{"formula": "Ba6Au2HI3", "sg": "C2/m, #12", "xc": "r2SCAN+rVV10", "density of states at the Fermi energy including spin-orbit interaction [per eV per atom]": 0.13}
{"formula": "La3Ir2B2N3", "sg": "I4/mmm, #139", "xc": "r2SCAN meta-GGA", "average Bader volume of La [Å3]": 19.5, "average Bader volume of Ir [Å3]": 17.5, "average Bader volume of B [Å3]": 4.9, "average Bader volume of N [Å3]": 15.9}
{"formula": "Ti5NbAl2C4", "sg": "P3m1, #156", "xc": "r2SCAN+SOC", "cell volume per atom [Å³ per atom]": 12.8}
{"formula": "NdNi2Sb2", "sg": "P4/nmm, #129", "xc": "r2SCAN meta-GGA", "density ρ [g/cm3]": 8.49}
{"formula": "CaCu6Ge2", "sg": "P4/mmm, #123", "xc": "DFT (PBEsol)", "softest optical mode frequency at q = 0 (negative if unstable) [cm^-1]": 33.01}
{"formula": "Cs2TlPu3O12", "sg": "C2/m, #12", "xc": "r2SCAN shifted to the HSE06 gap", "theoretical optical absorption onset relative to Eg [eV]": 0.07, "direct absorption onset at α = 10 μm⁻¹ [eV]": 2.39, "α at 589 nm (direct transitions only) [per μm]": 0.00, "limiting efficiency of a 0.5-micrometre-thick solar cell based on the direct absorption spectrum [%]": 17.9}
{"formula": "amorphous Si–B–H (12 at.% Si, 60 at.% B and 28 at.% H, 1.875 g/cm3)", "xc": "r2SCAN+rVV10", "remark": "a learned potential made the glass", "Young's modulus (Y) [GPa]": 129.119, "average number of nearest neighbors per atom": 5.654, "average bond length [Å]": 1.849, "energy of formation ΔEf [eV/atom]": 0.110, "pressure (p) [GPa]": 1.055}
{"formula": "CuNb3O8", "sg": "P21/c, #14", "case": "Fe incorporated on the Nb sublattice (FeNb), site 4e at 0.25 0.75 0.42", "xc": "r2SCAN with HSE06 band edges", "remark": "further charges may be stable", "ε(3-/2-) − Ev [eV]": 1.35, "Ec − ε(3-/2-) [eV]": 0.43}
{"formula": "InBrCl2", "sg": "P-1", "xc": "r2SCAN+rVV10", "density of states effective mass of holes [m_0]": 7.6, "Nv at 300 K [per cm³]": 5.3e+20, "energy offset between the first and second valence bands [eV]": 0.00}
{"formula": "Ra4Nb3VO12", "sg": "Im-3m", "xc": "r2SCAN+U", "cell volume per atom [Å³ per atom]": 14.2}
{"formula": "Co2NiAl", "sg": "P4/mmm, #123", "xc": "HSE06 hybrid DFT", "softest optical mode frequency at q = 0 (negative if unstable) [cm^-1]": 174.9}
{"formula": "Sc2HfPt3Ge3", "sg": "Amm2, #38", "xc": "r2SCAN meta-GGA", "mean interband ε″ (800–2500 nm)": 20}